Computed values

With r2SCAN meta-GGA, we obtain for HfSiC₂ (P6₃mc) a directional harmonic mean hole mass ⟨1/mh*⟩⁻¹ of 0.503 m_0, an arithmetic mean of the Voigt and Reuss shear moduli of 64.77 GPa, a Young's modulus E in the Hill approximation of 173.0 GPa, a C11 of 298.3 GPa and a C12 of 99.24 GPa.

With MGGAC, we obtain for GaAl₂Te₃ (C2/m) a directional harmonic mean hole mass ⟨1/mh*⟩⁻¹ of 0.643 m_0.

Calculations on HfBa₃GeO₇ (I4mm) with DFT (PBEsol) yield a directional harmonic mean hole mass ⟨1/mh*⟩⁻¹ of 4.457 m_0.

With DFT (PBEsol), we obtain for ZrSrGe₂O₇ (C2) a directional harmonic mean hole mass ⟨1/mh*⟩⁻¹ of 2.106 m_0, an arithmetic mean of the Voigt and Reuss shear moduli of 47.72 GPa, a Young's modulus E in the Hill approximation of 125.7 GPa, a Poisson's ratio νH in the Hill approximation of 0.317 and a longitudinal sound velocity vl (polycrystalline) of 6.120 km/s.

With r²SCAN+D3(BJ), we obtain for SnMgAsP (I2₁2₁2₁) a directional harmonic mean hole mass ⟨1/mh*⟩⁻¹ of 0.267 m_0.

Calculations on Be₃MgSe₄ (P4̄3m) (ε_biax = -1.5% in the (001) plane) with rSCAN yield a directional harmonic mean hole mass ⟨1/mh*⟩⁻¹ of 0.466 m_0, a total energy per atom referenced to zero strain of 3.165 meV/atom and a direction-averaged in-plane stress σip (positive for tension) of -1.738 GPa.

Calculations on LiRbH₂Cl₄ (I422) with mTASK (remark: doubtful) yield a directional harmonic mean hole mass ⟨1/mh*⟩⁻¹ of 1.686 m_0.

Calculations on Y₂LuLaO₆ (Pm) with r²SCAN+D3(BJ) (remark: doubtful) yield a directional harmonic mean hole mass ⟨1/mh*⟩⁻¹ of 1.206 m_0.

Calculations on UK₂O₄ (I4/mmm) with revTPSS (remark: doubtful) yield a directional harmonic mean hole mass ⟨1/mh*⟩⁻¹ of 5.037 m_0.

With r2SCAN meta-GGA, we obtain for ZrKPO₅ (C2/c) (remark: doubtful) a directional harmonic mean hole mass ⟨1/mh*⟩⁻¹ of 0.831 m_0.

With DFT (PBEsol), we obtain for TiAg₂Na₂Se₄ (C222) (remark: doubtful) a directional harmonic mean hole mass ⟨1/mh*⟩⁻¹ of 0.795 m_0.

With r2SCAN meta-GGA, we obtain for Pb₃STe₂ (Immm) ((010)-plane biaxial strain: +3%, cell clamped out of plane) a directional harmonic mean hole mass ⟨1/mh*⟩⁻¹ of 0.155 m_0, a total energy per atom referenced to zero strain of 20.57 meV/atom and a direction-averaged in-plane stress σip (positive for tension) of 3.163 GPa.

With TM, we obtain for SrSi4O9 (P-6c2) a directional harmonic mean hole mass ⟨1/mh*⟩⁻¹ of 2.020 m_0.

Calculations on B7N4As3 (I-4m2) with r2SCAN meta-GGA (remark: doubtful) yield a directional harmonic mean hole mass ⟨1/mh*⟩⁻¹ of 0.268 m_0.

With DFT (PBEsol), we obtain for YLaSe₃ (Pnma) a directional harmonic mean hole mass ⟨1/mh*⟩⁻¹ of 0.388 m_0, an arithmetic mean of the Voigt and Reuss shear moduli of 23.33 GPa, a Young's modulus E in the Hill approximation of 61.65 GPa, a Poisson's ratio νH in the Hill approximation of 0.321 and a longitudinal sound velocity vl (polycrystalline) of 3.960 km/s.

With WC, we obtain for CdMnPbF₆ (P312) a directional harmonic mean hole mass ⟨1/mh*⟩⁻¹ of 3.491 m_0, a largest on-site spin moment of 4.434 Bohr magnetons, a magnetocrystalline anisotropy per atom (positive favours an easy axis over an easy plane) of -0.015 meV/atom, a magnetocrystalline anisotropy energy per unit volume (positive values favor an easy axis) of -0.145 MJ/m³ and an orbital magnetic moment of the most magnetic element of 0.004 Bohr magnetons.